Computed values

compound; symmetry; method; remark; result
F6K2LuNa; I4/m; HSE06+BSE; doubtful; "E_B of the lowest-lying direct exciton 3.580 eV; energy of the first bright exciton 5.250 eV; BSE refractive index at 589 nm 1.462"
Ba2O7SrZr2; I4/mmm; r²SCAN; -; "B/G ratio 1.86; longitudinal wave speed c_L 6.25 km/s; transverse elastic wave velocity v_t 3.49 km/s; average sound velocity 3.89 km/s; Debye temperature 462 K; minimum lattice thermal conductivity κ_min 1.2 W/m-K"
Ag2SSe2Te; Cc; HSE; -; theoretical energy gap 1.29 eV
Ti2Ta3Rh; C2/m; r²SCAN; -; "plasma frequency ω_p 3.79 eV; root mean square (RMS) electron velocity on the Fermi surface 3.10 ×10⁵ m/s; bulk resistivity × electron mean free path 11.5 ×10⁻¹⁶ Ω m²; ω_p,min 2.59 eV; highest plasma frequency ω_p in any direction 5.10 eV; resistivity–mean free path product along the best axis 6.59 ×10⁻¹⁶ Ω m²"
Sc4RhAl; F-43m; r²SCAN; -; "imaginary part of the dielectric constant due to interband transitions at 0.5 eV 80; imaginary part of the dielectric constant due to interband transitions at 0.75 eV 47; imaginary part of the dielectric constant due to interband transitions at 1 eV 47; imaginary part of the dielectric constant due to interband transitions at 1.25 eV 34; imaginary part of the dielectric constant due to interband transitions at 1.5 eV 25; imaginary part of the dielectric constant due to interband transitions at 2 eV 21"
Al3MgSr; I-4m2; HSE12; -; lowest zone-center optical phonon frequency (negative if imaginary) 121.0 cm-1
Cs2F12NaRh3; R-3m; r²SCAN; -; CBM effective mass 4.70 m₀
YRhInGa4; P4/mmm; SevenNet-0 (machine-learned potential); -; lowest zone-center optical phonon frequency (negative if imaginary) 64.82 cm-1